Computed values

Bi2Pd6P [Fm-3m] by r2SCAN => E_hull 64 meV atom⁻¹, E_coh per atom 3.94 eV atom⁻¹, total density of states (TDOS) at E_F 0.26 per eV per atom, unenhanced Sommerfeld coefficient γ 5.49 mJ/(mol K²), crystal density 11.29 g cm⁻³, formation energy per atom including spin-orbit coupling -0.267 eV atom⁻¹
Nb14WMn [P4/mmm] by r2SCAN => E_hull 17 meV atom⁻¹, E_coh per atom 6.32 eV atom⁻¹, total density of states (TDOS) at E_F 1.04 per eV per atom, unenhanced Sommerfeld coefficient γ 39.2 mJ/(mol K²), crystal density 9.06 g cm⁻³, formation energy per atom including spin-orbit coupling 0.008 eV atom⁻¹
IrNi3Sc2Ge4 [P-4m2] by r2SCAN => E_hull 55 meV atom⁻¹, E_coh per atom 5.09 eV atom⁻¹, total density of states (TDOS) at E_F 0.42 per eV per atom, unenhanced Sommerfeld coefficient γ 9.8 mJ/(mol K²), crystal density 8.20 g cm⁻³, formation energy per atom including spin-orbit coupling -0.626 eV atom⁻¹
InZn3Pt4Sr2 [P-4m2] by r2SCAN => E_hull 30 meV atom⁻¹, E_coh per atom 4.07 eV atom⁻¹, total density of states (TDOS) at E_F 0.33 per eV per atom, unenhanced Sommerfeld coefficient γ 7.8 mJ/(mol K²), crystal density 10.39 g cm⁻³, formation energy per atom including spin-orbit coupling -0.728 eV atom⁻¹
Au5RuLa6 [Immm] by r2SCAN => E_hull 73 meV atom⁻¹, E_coh per atom 4.64 eV atom⁻¹, total density of states (TDOS) at E_F 0.80 per eV per atom, unenhanced Sommerfeld coefficient γ 22.6 mJ/(mol K²), crystal density 10.25 g cm⁻³, formation energy per atom including spin-orbit coupling -0.737 eV atom⁻¹
RhRuV [P3m1] by r2SCAN => E_hull 45 meV atom⁻¹, E_coh per atom 5.78 eV atom⁻¹, total density of states (TDOS) at E_F 0.58 per eV per atom, unenhanced Sommerfeld coefficient γ 4.08 mJ/(mol K²), crystal density 10.48 g cm⁻³
ZnAu2IrSc4 [R-3m] by r2SCAN => E_hull 18 meV atom⁻¹, E_coh per atom 4.75 eV atom⁻¹, total density of states (TDOS) at E_F 0.60 per eV per atom, unenhanced Sommerfeld coefficient γ 11.36 mJ/(mol K²), crystal density 9.33 g cm⁻³, formation energy per atom including spin-orbit coupling -0.822 eV atom⁻¹
VRhGa2 [Fm-3m] by r2SCAN => E_hull 21 meV atom⁻¹, E_coh per atom 4.45 eV atom⁻¹, total density of states (TDOS) at E_F 0.36 per eV per atom, unenhanced Sommerfeld coefficient γ 3.40 mJ/(mol K²), crystal density 8.68 g cm⁻³